Calculated properties

r²SCAN run on Ga2O3, S migration by the vacancy mechanism, β-phase, on O's site, paired with a vacancy of O, charge 0 (remark: this method missed its lab check) finished: migration barrier (along [0 1 0]) = 3.37 eV
r²SCAN run on cubic InP (space group F-43m), migration of the Sc_In–v_In pair, zinc-blende, triply negative finished: migration barrier (in all three dimensions) = 1.61 eV, top of the highest hop in which the guest moves = 0.77 eV
r²SCAN run on cubic CdTe (space group F-43m), migration of the Be_Cd–v_Cd pair, zinc-blende, doubly negative (remark: The lowest form's or the saddle's largest moves, in the smaller cell and then in HSE06, add up to over 0.8 Å, so HSE06's value is less sure) finished: migration barrier (in all three dimensions) = 1.43 eV, top of the highest hop in which the guest moves = 1.43 eV
r²SCAN on a learned potential's paths run on monoclinic Ni7Pd5 (space group C2/m), vacancy-mediated Ni self-diffusion, path: the easiest finished: migration barrier = 0.81 eV
r²SCAN on a learned potential's paths run on alumotantite (AlO4Ta), vacancy-mediated O self-diffusion, ion charge: -2, path: the easiest finished: migration barrier = 1.38 eV
HSE run on MoS2, C interstitial migration, bulk 2H, net charge 0 (remark: this method missed its lab check) finished: migration barrier (within the (0 0 1) plane) = 2.11 eV
r²SCAN+rVV10 on a learned potential's paths run on orthorhombic inverse perovskite OSiSr3, Sr interstitial migration, ion charge: 2, path: the easiest finished: migration barrier = 0.21 eV
r²SCAN run on O2Sn, migration of the Y_Sn–v_Sn pair, rutile, net charge -5 (remark: r2SCAN's barrier changed by -0.40 eV from the smaller supercell to the larger, so it may not be converged in the cell's size; The guest and the vacancy have formal charges of one sign, so they may repel, and be kept together only by the definition; this method missed its lab check) finished: migration barrier (in all three dimensions) = 2.52 eV